1. C₃H₉Cl₂PPt [P2₁/c]: r2SCAN+rVV10 cohesive energy including spin-orbit coupling 3.86 eV per atom
2. Li₂O₃Ta [C2/m]: r2SCAN meta-GGA cohesive energy including spin-orbit coupling 5.76 eV per atom
3. BCaIrO₅ [P1̄]: r2SCAN meta-GGA cohesive energy including spin-orbit coupling 5.63 eV per atom
4. Rb2KHfOF5 [I4mm]: r2SCAN meta-GGA cohesive energy including spin-orbit coupling 4.92 eV per atom
5. LiTaO3 [C2/m]: r2SCAN meta-GGA cohesive energy including spin-orbit coupling 6.40 eV per atom